## PtNiCo₄Fe₂B₄ (Amm2, #38)
DFT (PBEsol) results
bulk elastic modulus: 269 GPa

## UCdPbO₆ (P312, #149)
r2SCAN meta-GGA results
depth of the electron polaron state below the conduction band minimum: 0.81 eV
electron self-trapping energy: 0.31 eV

## In₅IrLa (P4/mmm, #123)
r2SCAN meta-GGA results
real part of the relative permittivity at 633 nm: -1.4
imaginary part of the dielectric function at 633 nm: 22

## Ca4CdTe5 (R-3m)
r2SCAN+rVV10 results
Cd-site Vzz: 0.95 ×10²¹ V/m²
Cd-site field-gradient asymmetry parameter: 0.00

## Li4MnWO6 (C2)
r2SCAN+U results
energy above the convex hull: 37 meV per atom
ρ_calc: 5.33 g/cc

## Zr4TlCdC2 (P-6m2)
DFT-LDA results
N(E) within ~0.2 eV of EF: 0.594 states/eV per atom

## Ag₄CaP₂ (R3̄m, #166)
r2SCAN meta-GGA results
average net Bader charge per Ca atom: 1.46 e
average net Bader charge per Ag atom: 0.09 e
average net Bader charge per P atom: -0.90 e

## ZrU₃Tl₃S₈ (R3̄m, #166)
r2SCAN+rVV10 results
degree of spin polarization of the current: 99 %

## PtBa₂Sb₂ (C2/m, #12)
r2SCAN+rVV10 results
shear modulus: 23.1 GPa
tensile modulus: 59.3 GPa
Poisson coefficient: 0.28
ρ_calc: 7.12 g/cc
K: 45.3 GPa
elastic anisotropy index Aᵁ: 0.24

## Cd₃SrRb₄F₁₂ (Im3̄m, #229)
r2SCAN meta-GGA results
electron effective mass: 0.52 m0

## Pt₃Pd₄Zr (Immm, #71)
r2SCAN meta-GGA results
elastic modulus c11: 279 GPa
elastic modulus c12: 166 GPa
elastic modulus c13: 175 GPa
elastic modulus c22: 275 GPa
elastic modulus c23: 172 GPa
elastic modulus c33: 270 GPa

## BaAl2Te4 (I422)
r2SCAN+rVV10 and r2SCAN results
remark: signs depend on the cell's orientation
e14: -0.09 C/m2

## Ga2B3P5 (Imm2)
r2SCAN meta-GGA results
remark: without LO-TO splitting
top zone-centre optical mode: 734 cm-1

## MoBe₄O₇ (F4̄3m, #216)
r2SCAN meta-GGA results
volume: 9 Å³ per atom

## fluorite-type PtIn₂(111)/cubic BaF₂(111)
r2SCAN+rVV10 with HSE06 band edges results
remark: this method failed a lab check: a barrier's change between two metals on one substrate
electron barrier height: 2.53 eV
hole barrier height: 6.31 eV

## CsBC₃ClF₉ (P2₁3, #198)
r2SCAN meta-GGA results
B NQCC (absolute value): 1.72 MHz
frequency of the uppermost B NQR line: 0.861 MHz
C-site Vzz: -5.59 ×10²¹ V/m²
C-site field-gradient asymmetry parameter: 0.01
Cl-site Vzz: 21.4 ×10²¹ V/m²
Cl-site field-gradient asymmetry parameter: 0.00

## AlYO₃ perovskite, Mg replacing Y (Mg_Y)
r2SCAN with HSE06 band edges results
N_unpaired (q = +1): 0.00
N_unpaired (q = 0): 1
N_unpaired (q = -1): 0.00

## Ga₂Ir₂MgY (P3̄m1, #164)
r2SCAN meta-GGA results
Ga-site Vzz: 7.58 ×10²¹ V/m²
Ga-site field-gradient asymmetry parameter: 0.00
Ga NQCC (absolute value): 31.3 MHz
frequency of the uppermost Ga NQR line: 15.7 MHz

## Bi2OS2 (P4/nmm), (001) surface, ending in S over Bi, from the bulk band edges
r2SCAN+rVV10 results
surface electron affinity (EA): 4.2 eV

## U₂Tl₃KS₆ (C2/m, #12)
r2SCAN+rVV10 results
U spin moment magnitude (with SOC): 1.71 μ_B

## MoLaB₄ (Pbam, #55)
r2SCAN meta-GGA results
dNN(B–B): 1.75 Å
NN Mo–B separation: 2.42 Å
NN La–B separation: 2.80 Å

## TiZrTe₃ (P2₁/m, #11)
r2SCAN+rVV10 results
magnetic moment: 0.0 μ_B/atom

## MoNb₄Ta₄, thin film exposing the (110) face, about 14 Å thick (on the ordered crystal's own axes)
DFT (PBEsol) results
a-axis length: 3.244 Å
lattice parameter b: 13.85 Å
mean distance to the closest neighbouring atom: 2.755 Å
vertical distance between the top and bottom atoms: 11.44 Å

## Ga₄NiMn (P4/mmm, #123), on the lattice of MnNiSi4
PBEsol+DMFT results
maximum long-time d-shell magnetic moment in the paramagnetic phase: 1.766 μ_B
largest equal-time local magnetic moment of any d shell: 2.466 μ_B

## ZnPb₂Si₂O₇ (Fddd, #70)
r2SCAN meta-GGA results
shear modulus: 31 GPa
tensile modulus: 81 GPa

## ordered Hf₀.₅Zr₀.₅O₂ (Pc, #7), complex formed by Mg replacing Hf and Sc replacing Hf (Mg_Hf–Sc_Hf), an ordered alloy
r2SCAN meta-GGA results
remark: the host may rearrange around Mg_Hf–Sc_Hf(+1); the host may rearrange around Mg_Hf(+1); a lower state of Mg_Hf(+1) may be missing
pairing energy (positive if bound) for (Mg_Hf-Sc_Hf)⁺¹ from Mg_Hf⁺¹ + Sc_Hf⁰: 0.98 eV

## GaIrNiMg (F4̄3m, #216)
r2SCAN meta-GGA results
bulk elastic modulus: 168 GPa

## SrNb2O4 (Pnma)
r2SCAN meta-GGA results
remark: the magnetic order is undecided
magnetic moment: 0.0 μ_B/atom

## Ag₂Pd₆La₃ (Im3̄m, #229)
r2SCAN meta-GGA results
average QTAIM atomic volume of La: 25.2 Å³
average QTAIM atomic volume of Pd: 18.8 Å³
average QTAIM atomic volume of Ag: 21.8 Å³

## CuBaTe₂ (P4/nmm, #129), +1% biaxial strain in the (001) plane, other dimensions held
HSE06 hybrid DFT results
N(E) within ~0.2 eV of EF: 0.183 states/eV per atom

## Cu₂SrGeSe₄ (Ama2, #40)
r2SCAN meta-GGA results
highest thickness-shear piezoelectric coupling K²: 0.8 %
highest e31,f under substrate clamping: 0.26 C/m2
maximum thin-film energy harvesting figure of merit: 0.61 GPa

## C₈H₇CdFO₆ (P1̄, #2)
r2SCAN+rVV10 results
average QTAIM atomic volume of Cd: 14.8 Å³
average QTAIM atomic volume of H: 3.5 Å³
average QTAIM atomic volume of C: 8.6 Å³
average QTAIM atomic volume of O: 16.3 Å³
average QTAIM atomic volume of F: 16.2 Å³